| crystal | symmetry | case | method | remark | result |
|---|---|---|---|---|---|
| NaH2F3 | Pnma | - | r²SCAN shifted to the HSE06 gap | - | RI (long-wavelength limit) 1.29; electronic dielectric constant 1.66; n(589 nm) 1.29; long-wavelength refractive-index anisotropy 0.049; 589 nm birefringence 0.050; Abbe number V_d 130 |
| magnesium dimolybdate | P21/c | - | r2SCAN meta-GGA | - | bulk modulus 32 GPa |
| SrCaMg2F8 | I-4 | - | r2SCAN meta-GGA | - | DOS effective mass m_d* of the conduction band 0.55 m0; 300 K effective density of conduction-band states N_C 1e+19 cm⁻³; energy separation between the two lowest conduction bands 2.13 eV; hole mass 11 m0; hole density-of-states effective mass 23 m0; effective density of states in the valence band at 300 K 2.8e+21 cm⁻³ |
| FeNi3 deposited on 4H-SiC(0001) | - | - | r²SCAN with HSE06 band edges | this method failed its lab check | n-SBH 1.70 eV; p-SBH 1.44 eV |
| alpha-BaHfP2O8 | - | - | MACE-MPA-0 (machine-learned potential) | - | ΔE_f -3.07 eV atom⁻¹ |
| MnIr3 | Cmmm | - | r2SCAN meta-GGA | - | Mn 3d electron count per atom (filled states) 5.6; mean energy of the filled manganese 3d states measured from the Fermi level -3.08 eV; Ir 5d electron count per atom (filled states) 7.9; mean energy of the filled iridium 5d states measured from the Fermi level -3.61 eV |
| SrHf(PO4)2 | C2/c | - | r2SCAN meta-GGA | - | DOS effective mass m_d* of the conduction band 4.2 m0; 300 K effective density of conduction-band states N_C 2.2e+20 cm⁻³; energy separation between the two lowest conduction bands 0.00 eV; hole mass 6.1 m0; hole density-of-states effective mass 8.7 m0; effective density of states in the valence band at 300 K 6.4e+20 cm⁻³ |
| ordered Hf0.5Ti2.5C2 | C2/m | - | r2SCAN meta-GGA | - | ΔE_f -0.82 eV atom⁻¹ |
| Ca3Cu2V3O12 | I41/acd | - | r²SCAN+U | - | magnetic moment per atom 0.05 μ_B/atom |
| Fe2NiSi | F-43m | - | r²SCAN with spin–orbit coupling | - | Ni orbital magnetic moment (spin quantization axis along a) 0.026 μB |
| V6SnP | Pm-3 | - | r2SCAN meta-GGA | - | density of electronic states at ε_F 0.84 per eV per atom |
| MgGa2GeN4 | Pmm2 | - | DFT-LDA | doubtful | directionally averaged hole effective mass (harmonic mean) 1.210 m0 |
| CuGeAsS | R3m | electrons as charge carriers | r²SCAN with spin–orbit coupling | The undoped crystal's own electrons and holes change the coefficient by 10 μV/K or more up to 10¹⁹ per cm³ at 300 K, up to 10²⁰ at 600 K and up to 10²⁰ at 900 K, and the second set's often at heavier doping and lower temperature too. Those values hang on the overlap, and on giving electrons and holes the same relaxation time. r2SCAN can close a real gap. HSE06 gives these bands a gap of 0.40 eV | Seebeck coefficient at 900 K and a carrier concentration of 1e+18 cm⁻³ -82 μV/K; Seebeck coefficient at 900 K and a carrier concentration of 1e+19 cm⁻³ -85 μV/K; Seebeck coefficient at 900 K and a carrier concentration of 1e+20 cm⁻³ -112 μV/K; Seebeck coefficient at 900 K and a carrier concentration of 1e+21 cm⁻³ -81 μV/K |
| FrRbTe5 | Cm | - | r²SCAN with spin–orbit coupling | - | spin splitting ΔE_VB 1 meV; spin-splitting parameter α of the valence band 0.08 eV Å; conduction-band spin splitting Δ_c 37 meV |
| Ti2ClF7 | C2/c | - | r2SCAN meta-GGA | - | calculated min. direct gap 3.66 eV |
| PtScF6 | P-1 | - | r2SCAN meta-GGA | - | average on-site plus induced spin moment μ_s per Pt 1 μB |
| K3OI | Pm-3m | V_O defect | r²SCAN+rVV10 with HSE06 band edges | further charges may be stable | (+/2+) charge transition level above the VBM 0.60 eV; (+/2+) charge transition level below the CBM 1.78 eV; (0/+) charge transition level above the VBM 2.10 eV; (0/+) charge transition level below the CBM 0.27 eV |
| InSbSe3 | Pnma | - | HSE06+D3 | - | ΔE_f -0.47 eV atom⁻¹ |
| 69.7HfO2-12.4Al2O3-9SiO2-9ZrO2 glass (mol%) | - | - | r²SCAN+rVV10 | a learned potential made the glass | mass per unit volume 7.43 g/cc |
| LiCrV(PO4)2F2 | P1 | - | r²SCAN+U | - | mean Bader charge on lithium atoms 0.92 e; mean Bader charge on chromium atoms 2.04 e; mean Bader charge on vanadium atoms 2.33 e; mean Bader charge on phosphorus atoms 3.89 e; mean Bader charge on oxygen atoms -1.46 e; mean Bader charge on fluorine atoms -0.72 e |
| MoRh4Pt3 | I4/mmm | - | r2SCAN meta-GGA | - | interband ε_2 averaged over 800–2500 nm 106 |
| aluminum nitride | - | B_Al–B_Al center | r2SCAN meta-GGA | - | metastable (-/0) charge transition level above the VBM 4.85 eV |
| CaFe2Al3 | P4/mmm | - | MACE-MPA-0 (machine-learned potential) | without LO-TO splitting | ω_max(Γ) 278 1/cm |
| HfTaB2 | Amm2 | - | r2SCAN meta-GGA | - | modulus of rigidity 197 GPa; elastic modulus 467 GPa; negative ratio of transverse to axial strain 0.18; theoretical density 13.2 g/cc; bulk modulus under hydrostatic loading 243 GPa; A^U 0.20 |